First-principles data

Ba2I3Br (C2/m), at 300 K
functional: r2SCAN+rVV10
frequency at which the normalised accumulated lattice thermal conductivity for 100 nm crystallites reaches 50%: 21 cm^-1
frequency at which the normalised accumulated lattice thermal conductivity for 100 nm crystallites reaches 90%: 53 cm^-1

Rb2Pt(IO3)6 (R-3), calculated at 300 K
functional: r2SCAN
frequency at which the normalised accumulated lattice thermal conductivity for 100 nm crystallites reaches 50%: 38 cm^-1
frequency at which the normalised accumulated lattice thermal conductivity for 100 nm crystallites reaches 90%: 169 cm^-1

Cs2Sn2O3 (Pnma), calculated at 300 K
functional: r2SCAN+rVV10
frequency at which the normalised accumulated lattice thermal conductivity for 100 nm crystallites reaches 50%: 31 cm^-1
frequency at which the normalised accumulated lattice thermal conductivity for 100 nm crystallites reaches 90%: 232 cm^-1

AgScCr2O8 (I-4m2), calculated at 300 K
functional: r2SCAN
frequency at which the normalised accumulated lattice thermal conductivity for 100 nm crystallites reaches 50%: 69 cm^-1
frequency at which the normalised accumulated lattice thermal conductivity for 100 nm crystallites reaches 90%: 237 cm^-1

V3OF5 (C2/m), at 300 K
functional: r2SCAN+U
frequency at which the normalised accumulated lattice thermal conductivity for 100 nm crystallites reaches 50%: 105 cm^-1
frequency at which the normalised accumulated lattice thermal conductivity for 100 nm crystallites reaches 90%: 226 cm^-1

ordered Sn0.25Ge0.75S (Pm), calculated at 300 K
functional: r2SCAN+rVV10
frequency at which the normalised accumulated lattice thermal conductivity for 100 nm crystallites reaches 50%: 64 cm^-1
frequency at which the normalised accumulated lattice thermal conductivity for 100 nm crystallites reaches 90%: 127 cm^-1

molybdenum(VI) oxide (MoO3) (Pc), calculated at 300 K
functional: r2SCAN
frequency at which the normalised accumulated lattice thermal conductivity for 100 nm crystallites reaches 50%: 92 cm^-1
frequency at which the normalised accumulated lattice thermal conductivity for 100 nm crystallites reaches 90%: 304 cm^-1

ZrRhAs (F-43m), calculated at 300 K
functional: r2SCAN
frequency at which the normalised accumulated lattice thermal conductivity for 100 nm crystallites reaches 50%: 115 cm^-1
frequency at which the normalised accumulated lattice thermal conductivity for 100 nm crystallites reaches 90%: 177 cm^-1

Rb2YPuO6 (Fm-3m), calculated at 300 K
functional: r2SCAN
frequency at which the normalised accumulated lattice thermal conductivity for 100 nm crystallites reaches 50%: 86 cm^-1
frequency at which the normalised accumulated lattice thermal conductivity for 100 nm crystallites reaches 90%: 315 cm^-1

spinel tricobalt tetraselenide (Fd-3m), calculated at 300 K
functional: r2SCAN
frequency at which the normalised accumulated lattice thermal conductivity for 100 nm crystallites reaches 50%: 78 cm^-1
frequency at which the normalised accumulated lattice thermal conductivity for 100 nm crystallites reaches 90%: 172 cm^-1

ZnMoN2 (P63/mmc), calculated at 600 K
functional: r2SCAN
frequency at which the normalised accumulated lattice thermal conductivity for 100 nm crystallites reaches 50%: 191 cm^-1
frequency at which the normalised accumulated lattice thermal conductivity for 100 nm crystallites reaches 90%: 321 cm^-1

tin monoselenide (SnSe) (I4/m), calculated at 300 K
functional: r2SCAN+rVV10
frequency at which the normalised accumulated lattice thermal conductivity for 100 nm crystallites reaches 50%: 31 cm^-1
frequency at which the normalised accumulated lattice thermal conductivity for 100 nm crystallites reaches 90%: 127 cm^-1